First-principles data

compound	symmetry	system	method	remark	result	expt.
monoclinic K<sub>3</sub>Eu(AsO<sub>4</sub>)<sub>2</sub>	P2<sub>1</sub>/m, #11	-	DFT-r2SCAN	-	number of electrons in occupied 4s states per As atom 0.5; occupied As 4s band center relative to the valence band maximum -7.73 eV; number of electrons in occupied 4p states per As atom 1.2; occupied As 4p band center relative to the valence band maximum -4.30 eV; number of electrons in occupied 2p states per O atom 5.0; occupied O 2p band center relative to the valence band maximum -1.97 eV	-
monoclinic BiNbSe	C2/m, #12	-	DFT-r2SCAN	-	G-modulus 34.7 GPa; Young's modulus E 88.0 GPa; Poisson's ratio σ 0.27; density ρ 8.76 g/cm3; bulk modulus of elasticity 61.9 GPa; A<sub>U</sub> 0.27	-
tetragonal Li<sub>2</sub>SrSnS<sub>4</sub>	I-42m, #121	-	DFT-r2SCAN	-	mean on-site interatomic force constant (IFC) for Li 39 N/m; mean on-site interatomic force constant (IFC) for Sr 56 N/m; mean on-site interatomic force constant (IFC) for Sn 254 N/m; mean on-site interatomic force constant (IFC) for S 111 N/m	-
Cu2ZnSnS4	I-4	(110) surface, ending in CuSnS2 over S, from the bulk band edges	DFT-HSE06	-	surface electron affinity 4.29 eV	-
tetragonal CoMnSe<sub>2</sub>	P-4m2, #115	at 300 K	r²SCAN+rVV10	-	wavenumber below which vibrational modes carry 50% of the heat current 42 1/cm; wavenumber below which vibrational modes carry 90% of the heat current 104 1/cm	-
film of Co<sub>2</sub>FeAl(100) (Fm-3m) on ZnAl<sub>2</sub>O<sub>4</sub>(100) (Fd-3m), lattice match 2	-	-	r²SCAN+rVV10	-	shortest nearest-neighbor distance across the interface 1.89 Å; interfacial dipole energy -2.30 eV	-
BaPdSi2	Pmmn	(011) surface, ending in Ba over Si	DFT-r2SCAN	-	isotropic surface stress f (tensile positive) 1.1 N/m	-
rhombohedral Na<sub>5</sub>AuAs<sub>2</sub>	R-3m, #166	-	DFT-r2SCAN	-	energy above the ground-state hull 0.0 meV atom⁻¹; cohesive energy (E<sub>coh</sub>) 2.39 eV/atom; density ρ 4.12 g/cm3; formation energy per atom including spin-orbit coupling -0.571 eV/atom	-
Mg2Ag3Sn2	Immm	-	DFT-r2SCAN	metallic, and in good metals electrons carry most of the heat	bulk modulus divided by modulus of rigidity 3.39; compressional wave velocity 3.64 km/s; shear wave velocity 1.67 km/s; Debye-averaged speed of sound 1.89 km/s; θ<sub>D</sub> 203 K; κ<sub>L</sub>,min 0.51 W/m·K	-
orthorhombic Na<sub>3</sub>AsOS<sub>3</sub>	Cmc2<sub>1</sub>, #36	-	DFT-r2SCAN	-	energy above the ground-state hull 11 meV atom⁻¹; cohesive energy (E<sub>coh</sub>) 3.40 eV/atom; density ρ 2.50 g/cm3	-
α-quartz GeO<sub>2</sub>	-	B<sub>i</sub> diffusion, +1 charge state	DFT-r2SCAN	-	barrier to long-range migration in three dimensions 2.80 eV	-
tetragonal La<sub>5</sub>ZnSe<sub>4</sub>	I4/m, #87	-	r²SCAN+rVV10	-	CIELAB lightness 64; CIELAB a* 5; b* coordinate in CIELAB colour space 23; C*<sub>ab</sub> 23	-
hexagonal SnWS<sub>2</sub>Te<sub>2</sub>	P-6m2, #187	-	r²SCAN+rVV10	-	formation energy -0.19 eV/atom	-
orthorhombic GaOCl	Pmmn, #59	at 600 K	r²SCAN+rVV10	-	lattice thermal conductivity 4.4 W/m·K; κ<sub>lat</sub> without phonon-isotope scattering 4.4 W/m·K; phonon thermal conductivity κ<sub>ph</sub> in grains of size 100 nm 3.2 W/m·K; phonon thermal diffusivity D<sub>ph</sub> 1.8 mm²/s; constant-volume heat capacity 2.47 MJ/(m³ K); specific-heat-weighted anharmonic phonon linewidth in percent of frequency 7.9	-
orthorhombic Ca<sub>2</sub>PdSn<sub>6</sub>	Amm2, #38	-	DFT-r2SCAN	-	DOS at E<sub>F</sub> 0.38 per eV per atom	-
orthorhombic Mg<sub>3</sub>FeSi<sub>2</sub>O<sub>8</sub>	Pmc2<sub>1</sub>, #26	-	r²SCAN+U	-	G-modulus 72.9 GPa; Young's modulus E 185 GPa; Poisson's ratio σ 0.27; density ρ 3.53 g/cm3; bulk modulus of elasticity 132 GPa; A<sub>U</sub> 0.32	Mg1.5Fe0.5SiO4 (alloy, wadsleyite, Imma): bulk modulus 173 GPa (298 K, isothermal)